Computed values

When orthorhombic Ag2GeS3 (space group Cmc21) is calculated with r²SCAN-L, the cell volume (Z = 4) is 542.6 Å³ and the volume per atom is 22.61 Å³.
When orthorhombic KFeCl3 (space group Pnma) is calculated with r²SCAN+U+rVV10, the cell volume (Z = 4) is 463.2 Å³.
When La4Se3 (space group R-3m) is calculated with PBE, the cell volume (hexagonal axes, Z = 3) is 663.6 Å³.
When tetragonal BaTaPN4 (space group I-4) is calculated with r2SCAN, the cell volume is 248.5 Å³, the number of atoms in the cell is 14 and the volume per atom is 17.75 Å³.
We ran r²SCAN+U on orthorhombic CuCoMnO4 (space group Imma) and found that its cell volume is 272.4 Å³ and its number of formula units Z is 4.
When monoclinic YGaO3 (space group C2/m) is calculated with PBEsol, the cell volume (Z = 4) is 262.7 Å³ and the volume per atom is 13.13 Å³.
When ZrPtCu2 (space group Cmcm) is calculated with SOGGA, the cell volume is 239.4 Å³, the number of formula units Z is 4 and the volume per atom is 14.96 Å³.
We ran PBEsol on LaSi2TaO8 (space group I-4m2) and found that its cell volume is 282.1 Å³ and its number of atoms in the cell is 24.
We ran r2SCAN on tetragonal Nb6MoPd (space group I4/mmm) and found that its cell volume is 276.7 Å³ and its number of atoms in the cell is 16.
When tetragonal Tl4ZrS4 (space group P-421c) is calculated with r2SCAN, the cell volume is 573.3 Å³ and the number of formula units Z is 2.
When tetragonal CaMnPF (space group P4/nmm) is calculated with r2SCAN, the cell volume is 130.6 Å³ and the number of formula units Z is 2.
We ran PET-OMATPES (a learned potential that was trained on r²SCAN), at its own relaxed structure and not DFT's on monoclinic YCl3 (space group C2/m) and found that its cell volume is 523.2 Å³ and its number of formula units Z is 4.
When trigonal K3V5O14 (space group P31m) is calculated with r2SCAN, the cell volume is 327.6 Å³ and the number of formula units Z is 1.
We ran r²SCAN+rVV10 on rhombohedral HfAs2S2 (space group R-3m) and found that its cell volume (hexagonal axes, Z = 3) is 363.2 Å³.
When rhombohedral MgTiO3 (space group R3m) is calculated with r²SCAN+rVV10, the cell volume (hexagonal axes) is 174.4 Å³ and the number of atoms in the cell is 15.
When trigonal Sc4Ti2CO3N2 (space group P-3m1) is calculated with r2SCAN, the cell volume (12 atoms) is 128.0 Å³ and the volume per atom is 10.67 Å³.
We ran r2SCAN on orthorhombic Mn (space group Cmcm) and found that its cell volume (4 atoms) is 58.72 Å³ and its volume per atom is 14.68 Å³.
We ran optB86b-vdW on tetragonal Au2CuIn (space group I4/mmm) and found that its cell volume (8 atoms) is 136.6 Å³.
We ran PET-MAD-S 1.6 (machine-learned potential) on monoclinic SnSi5 (space group C2/m) and found that its cell volume (24 atoms) is 535.8 Å³ and its volume per atom is 22.32 Å³.
We ran PBEsol on cubic RuSi2 (space group Fm-3m) and found that its cell volume (Z = 4) is 178.3 Å³ and its volume per atom is 14.86 Å³.
When orthorhombic BaTiO3 is calculated with PW91, the cell volume is 133.7 Å³, the number of atoms in the cell is 10 and the volume per atom is 13.37 Å³.
When Y2PbTiO6 (space group R32) is calculated with MACE-MPA-0+D3(BJ) (machine-learned potential), the cell volume (hexagonal axes, Z = 3) is 443.6 Å³.
We ran r2SCAN on tetragonal TmSc2O4I (space group P4/mmm) and found that its cell volume (Z = 1) is 127.5 Å³.
We ran HSE06 on corundum-type In2S3 and found that its cell volume (hexagonal axes) is 663.3 Å³ and its number of atoms in the cell is 30.